When n-type conduction in Ca4BiSbO (space group I4mm) is calculated with r²SCAN with spin–orbit coupling (remark: The undoped crystal's own electrons and holes change the coefficient by 10 μV/K or more up to 10¹⁸ per cm³ at 900 K, and the second set's often at heavier doping and lower temperature too. Those values hang on the gap, and on giving electrons and holes the same relaxation time. r2SCAN usually makes a gap too narrow. HSE06 gives these bands a gap of 1.09 eV), the S (300 K, doping 1e+18 cm⁻³) is -346 μV K⁻¹, the S (300 K, doping 1e+19 cm⁻³) is -163 μV K⁻¹ and the S (300 K, doping 1e+20 cm⁻³) is -52 μV K⁻¹.

We ran r²SCAN with spin–orbit coupling on electrons in Sr2Zn(OH)6 (space group P21/c) and found that its S (300 K, doping 1e+18 cm⁻³) is -379 μV K⁻¹, its S (300 K, doping 1e+19 cm⁻³) is -191 μV K⁻¹ and its S (300 K, doping 1e+20 cm⁻³) is -58 μV K⁻¹.

We ran HSE06 with spin–orbit coupling on p-type carriers in BaAuSeF (space group Cmme) and found that its S (300 K, doping 1e+18 cm⁻³) is 463 μV K⁻¹, its S (300 K, doping 1e+19 cm⁻³) is 265 μV K⁻¹, its S (300 K, doping 1e+20 cm⁻³) is 81 μV K⁻¹ and its S (300 K, doping 1e+21 cm⁻³) is 32 μV K⁻¹.

When p-type carriers in Ba4Nb2TeO12 (space group R3m) is calculated with r²SCAN with spin–orbit coupling (remark: The holes are so heavy that they may hop rather than move in bands, which the calculation assumes), the S (300 K, doping 1e+18 cm⁻³) is 798 μV K⁻¹, the S (300 K, doping 1e+19 cm⁻³) is 599 μV K⁻¹, the S (300 K, doping 1e+20 cm⁻³) is 401 μV K⁻¹ and the S (300 K, doping 1e+21 cm⁻³) is 202 μV K⁻¹.

When n-type conduction in C3H12NNaO8P2 (space group P-1) is calculated with r²SCAN with spin–orbit coupling, the S (300 K, doping 1e+18 cm⁻³) is -545 μV K⁻¹, the S (300 K, doping 1e+19 cm⁻³) is -348 μV K⁻¹, the S (300 K, doping 1e+20 cm⁻³) is -161 μV K⁻¹ and the S (300 K, doping 1e+21 cm⁻³) is -26 μV K⁻¹.

We ran r²SCAN with spin–orbit coupling on n-type conduction in Mg2InSbO6 (space group R3) and found that its S (300 K, doping 1e+18 cm⁻³) is -352 μV K⁻¹, its S (300 K, doping 1e+19 cm⁻³) is -167 μV K⁻¹ and its S (300 K, doping 1e+20 cm⁻³) is -48 μV K⁻¹.

When p-type carriers in cubic zirconium carbide is calculated with HSE06 with spin–orbit coupling, the S (300 K, doping 1e+18 cm⁻³) is -9 μV K⁻¹, the S (300 K, doping 1e+19 cm⁻³) is -9 μV K⁻¹, the S (300 K, doping 1e+20 cm⁻³) is -9 μV K⁻¹ and the S (300 K, doping 1e+21 cm⁻³) is -5 μV K⁻¹.

When n-type conduction in weberite-type La3TaO7 is calculated with r²SCAN with spin–orbit coupling, the S (300 K, doping 1e+18 cm⁻³) is -636 μV K⁻¹, the S (300 K, doping 1e+19 cm⁻³) is -439 μV K⁻¹, the S (300 K, doping 1e+20 cm⁻³) is -246 μV K⁻¹ and the S (300 K, doping 1e+21 cm⁻³) is -68 μV K⁻¹.

When electrons in BaZn(BO3)F (space group P-6) is calculated with HSE06 with spin–orbit coupling, the S (300 K, doping 1e+18 cm⁻³) is -402 μV K⁻¹, the S (300 K, doping 1e+19 cm⁻³) is -212 μV K⁻¹ and the S (300 K, doping 1e+20 cm⁻³) is -68 μV K⁻¹.

We ran HSE06 with spin–orbit coupling on n-type conduction in CaAgP3O9 (space group P-1) and found that its S (300 K, doping 1e+18 cm⁻³) is -428 μV K⁻¹, its S (300 K, doping 1e+19 cm⁻³) is -235 μV K⁻¹ and its S (300 K, doping 1e+20 cm⁻³) is -81 μV K⁻¹.

We ran HSE06 with spin–orbit coupling on n-type conduction in tin sesquioxide (space group R-3) and found that its S (300 K, doping 1e+18 cm⁻³) is -692 μV K⁻¹, its S (300 K, doping 1e+19 cm⁻³) is -494 μV K⁻¹, its S (300 K, doping 1e+20 cm⁻³) is -298 μV K⁻¹ and its S (300 K, doping 1e+21 cm⁻³) is -114 μV K⁻¹.

When n-type conduction in ytterbium(II) iodide (space group P-3m1) is calculated with r²SCAN with spin–orbit coupling (remark: The undoped crystal's own electrons and holes change the coefficient by 10 μV/K or more up to 10¹⁸ per cm³ at 300 K, up to 10²⁰ at 600 K and up to 10²⁰ at 900 K, and the second set's often at heavier doping and lower temperature too. Those values hang on the gap, and on giving electrons and holes the same relaxation time. r2SCAN usually makes a gap too narrow. HSE06 gives these bands a gap of 2.43 eV), the S (300 K, doping 1e+18 cm⁻³) is -547 μV K⁻¹, the S (300 K, doping 1e+19 cm⁻³) is -365 μV K⁻¹, the S (300 K, doping 1e+20 cm⁻³) is -180 μV K⁻¹ and the S (300 K, doping 1e+21 cm⁻³) is -58 μV K⁻¹.

We ran HSE06 with spin–orbit coupling on p-type carriers in Rb2LiAlBi2 (space group Ibam) and found that its S (300 K, doping 1e+18 cm⁻³) is 436 μV K⁻¹, its S (300 K, doping 1e+19 cm⁻³) is 240 μV K⁻¹ and its S (300 K, doping 1e+20 cm⁻³) is 63 μV K⁻¹.

When holes in Pr2O2Se (space group P-3m1) is calculated with hybrid DFT (HSE06), the S (300 K, doping 1e+18 cm⁻³) is 576 μV K⁻¹, the S (300 K, doping 1e+19 cm⁻³) is 378 μV K⁻¹, the S (300 K, doping 1e+20 cm⁻³) is 190 μV K⁻¹ and the S (300 K, doping 1e+21 cm⁻³) is 50 μV K⁻¹.

We ran HSE06 with spin–orbit coupling on p-type carriers in Cs3(B12H12)Br (space group R-3m) and found that its S (300 K, doping 1e+18 cm⁻³) is 710 μV K⁻¹, its S (300 K, doping 1e+19 cm⁻³) is 512 μV K⁻¹, its S (300 K, doping 1e+20 cm⁻³) is 314 μV K⁻¹ and its S (300 K, doping 1e+21 cm⁻³) is 122 μV K⁻¹.

When electrons in GaAl2N3 (space group Cc) is calculated with HSE06 with spin–orbit coupling, the S (300 K, doping 1e+18 cm⁻³) is -454 μV K⁻¹, the S (300 K, doping 1e+19 cm⁻³) is -266 μV K⁻¹, the S (300 K, doping 1e+20 cm⁻³) is -112 μV K⁻¹ and the S (300 K, doping 1e+21 cm⁻³) is -29 μV K⁻¹.

We ran r²SCAN with spin–orbit coupling on p-type carriers in K4ZnAs2 (space group R-3m) (remark: The undoped crystal's own electrons and holes change the coefficient by 10 μV/K or more up to 10¹⁸ per cm³ at 900 K, and the second set's often at heavier doping and lower temperature too. Those values hang on the gap, and on giving electrons and holes the same relaxation time. r2SCAN usually makes a gap too narrow. HSE06 gives these bands a gap of 1.41 eV) and found that its S (300 K, doping 1e+18 cm⁻³) is 768 μV K⁻¹, its S (300 K, doping 1e+19 cm⁻³) is 569 μV K⁻¹, its S (300 K, doping 1e+20 cm⁻³) is 371 μV K⁻¹ and its S (300 K, doping 1e+21 cm⁻³) is 172 μV K⁻¹.

When n-type conduction in W3MoSe4S4 (space group P-6m2) is calculated with r²SCAN with spin–orbit coupling (remark: The undoped crystal's own electrons and holes change the coefficient by 10 μV/K or more up to 10¹⁹ per cm³ at 900 K, and the second set's often at heavier doping and lower temperature too. Those values hang on the gap, and on giving electrons and holes the same relaxation time. r2SCAN usually makes a gap too narrow. HSE06 gives these bands a gap of 0.95 eV), the S (300 K, doping 1e+18 cm⁻³) is -503 μV K⁻¹, the S (300 K, doping 1e+19 cm⁻³) is -306 μV K⁻¹, the S (300 K, doping 1e+20 cm⁻³) is -116 μV K⁻¹ and the S (300 K, doping 1e+21 cm⁻³) is -41 μV K⁻¹.

We ran HSE06 with spin–orbit coupling on p-type carriers in SrAu2P4 (space group Fddd) and found that its S (300 K, doping 1e+18 cm⁻³) is 518 μV K⁻¹, its S (300 K, doping 1e+19 cm⁻³) is 320 μV K⁻¹, its S (300 K, doping 1e+20 cm⁻³) is 126 μV K⁻¹ and its S (300 K, doping 1e+21 cm⁻³) is 18 μV K⁻¹.

We ran r²SCAN with spin–orbit coupling on n-type conduction in SrIrIn4 (space group Pmma) (remark: The undoped crystal's own electrons and holes change the coefficient by 10 μV/K or more up to 10²¹ per cm³ at 300 K, up to 10²¹ at 600 K and up to 10²¹ at 900 K, and the second set's often at heavier doping and lower temperature too. Those values, of which some even have their sign reversed, hang on the overlap, and on giving electrons and holes the same relaxation time. HSE06 gives these bands no gap) and found that its S (300 K, doping 1e+18 cm⁻³) is 1 μV K⁻¹, its S (300 K, doping 1e+19 cm⁻³) is 1 μV K⁻¹, its S (300 K, doping 1e+20 cm⁻³) is 2 μV K⁻¹ and its S (300 K, doping 1e+21 cm⁻³) is 4 μV K⁻¹.

We ran r²SCAN with spin–orbit coupling on p-type carriers in spinel magnesium orthosilicate and found that its S (300 K, doping 1e+18 cm⁻³) is 853 μV K⁻¹, its S (300 K, doping 1e+19 cm⁻³) is 655 μV K⁻¹, its S (300 K, doping 1e+20 cm⁻³) is 457 μV K⁻¹ and its S (300 K, doping 1e+21 cm⁻³) is 259 μV K⁻¹.

We ran r²SCAN with spin–orbit coupling on holes in BaPb (space group Cmcm) (remark: The undoped crystal's own electrons and holes change the coefficient by 10 μV/K or more up to 10²¹ per cm³ at 300 K, up to 10²¹ at 600 K and up to 10²¹ at 900 K, and the second set's often at heavier doping and lower temperature too. Those values, of which some even have their sign reversed, hang on the overlap, and on giving electrons and holes the same relaxation time. r2SCAN can close a real gap. HSE06 gives these bands no gap) and found that its S (300 K, doping 1e+18 cm⁻³) is -8 μV K⁻¹, its S (300 K, doping 1e+19 cm⁻³) is -8 μV K⁻¹, its S (300 K, doping 1e+20 cm⁻³) is -7 μV K⁻¹ and its S (300 K, doping 1e+21 cm⁻³) is -1 μV K⁻¹.

When p-type carriers in lithium orthothioborate (space group Pnma) is calculated with r²SCAN with spin–orbit coupling, the S (300 K, doping 1e+18 cm⁻³) is 655 μV K⁻¹, the S (300 K, doping 1e+19 cm⁻³) is 457 μV K⁻¹, the S (300 K, doping 1e+20 cm⁻³) is 266 μV K⁻¹ and the S (300 K, doping 1e+21 cm⁻³) is 108 μV K⁻¹.

When p-type carriers in gallium(III) telluride (space group I41md) is calculated with r²SCAN with spin–orbit coupling (remark: The undoped crystal's own electrons and holes change the coefficient by 10 μV/K or more up to 10¹⁸ per cm³ at 900 K, and the second set's often at heavier doping and lower temperature too. Those values hang on the gap, and on giving electrons and holes the same relaxation time. r2SCAN usually makes a gap too narrow. HSE06 gives these bands a gap of 1.41 eV), the S (300 K, doping 1e+18 cm⁻³) is 383 μV K⁻¹, the S (300 K, doping 1e+19 cm⁻³) is 199 μV K⁻¹, the S (300 K, doping 1e+20 cm⁻³) is 83 μV K⁻¹ and the S (300 K, doping 1e+21 cm⁻³) is 35 μV K⁻¹.

When n-type conduction in Cu2CdSiTe2S2 (space group Fmm2) is calculated with r²SCAN with spin–orbit coupling (remark: The undoped crystal's own electrons and holes change the coefficient by 10 μV/K or more up to 10¹⁹ per cm³ at 900 K, and the second set's often at heavier doping and lower temperature too. Those values hang on the gap, and on giving electrons and holes the same relaxation time. r2SCAN usually makes a gap too narrow. HSE06 gives these bands a gap of 1.14 eV), the S (300 K, doping 1e+18 cm⁻³) is -350 μV K⁻¹, the S (300 K, doping 1e+19 cm⁻³) is -179 μV K⁻¹ and the S (300 K, doping 1e+20 cm⁻³) is -62 μV K⁻¹.

When n-type conduction in BaYCuTeSe2 (space group Cmcm) is calculated with r²SCAN with spin–orbit coupling (remark: The undoped crystal's own electrons and holes change the coefficient by 10 μV/K or more up to 10¹⁸ per cm³ at 900 K, and the second set's often at heavier doping and lower temperature too. Those values hang on the gap, and on giving electrons and holes the same relaxation time. r2SCAN usually makes a gap too narrow. HSE06 gives these bands a gap of 1.32 eV), the S (300 K, doping 1e+18 cm⁻³) is -453 μV K⁻¹, the S (300 K, doping 1e+19 cm⁻³) is -259 μV K⁻¹, the S (300 K, doping 1e+20 cm⁻³) is -94 μV K⁻¹ and the S (300 K, doping 1e+21 cm⁻³) is -23 μV K⁻¹.

We ran HSE06 with spin–orbit coupling on n-type conduction in tetragonal CsAuBr3 perovskite and found that its S (300 K, doping 1e+18 cm⁻³) is -505 μV K⁻¹, its S (300 K, doping 1e+19 cm⁻³) is -307 μV K⁻¹, its S (300 K, doping 1e+20 cm⁻³) is -116 μV K⁻¹ and its S (300 K, doping 1e+21 cm⁻³) is -17 μV K⁻¹.

When holes in SrAl2Si2O8 (space group P-3c1) is calculated with r²SCAN with spin–orbit coupling, the S (300 K, doping 1e+18 cm⁻³) is 684 μV K⁻¹, the S (300 K, doping 1e+19 cm⁻³) is 486 μV K⁻¹, the S (300 K, doping 1e+20 cm⁻³) is 290 μV K⁻¹ and the S (300 K, doping 1e+21 cm⁻³) is 107 μV K⁻¹.

When n-type conduction in kuksite (Pb3Zn3(TeO6)(PO4)2) is calculated with HSE06 with spin–orbit coupling, the S (300 K, doping 1e+18 cm⁻³) is -419 μV K⁻¹, the S (300 K, doping 1e+19 cm⁻³) is -227 μV K⁻¹ and the S (300 K, doping 1e+20 cm⁻³) is -75 μV K⁻¹.

We ran HSE06 with spin–orbit coupling on p-type carriers in Sc2WO6 (space group P321) (remark: The holes are so heavy that they may hop rather than move in bands, which the calculation assumes) and found that its S (300 K, doping 1e+18 cm⁻³) is 756 μV K⁻¹, its S (300 K, doping 1e+19 cm⁻³) is 558 μV K⁻¹, its S (300 K, doping 1e+20 cm⁻³) is 360 μV K⁻¹ and its S (300 K, doping 1e+21 cm⁻³) is 166 μV K⁻¹.

When n-type conduction in RbScCr2O8 (space group C2/m) is calculated with HSE06 with spin–orbit coupling, the S (300 K, doping 1e+18 cm⁻³) is -572 μV K⁻¹, the S (300 K, doping 1e+19 cm⁻³) is -375 μV K⁻¹, the S (300 K, doping 1e+20 cm⁻³) is -188 μV K⁻¹ and the S (300 K, doping 1e+21 cm⁻³) is -66 μV K⁻¹.

We ran r²SCAN with spin–orbit coupling on p-type carriers in Mg2TeSe (space group I-42d) and found that its S (300 K, doping 1e+18 cm⁻³) is 556 μV K⁻¹, its S (300 K, doping 1e+19 cm⁻³) is 363 μV K⁻¹, its S (300 K, doping 1e+20 cm⁻³) is 200 μV K⁻¹ and its S (300 K, doping 1e+21 cm⁻³) is 85 μV K⁻¹.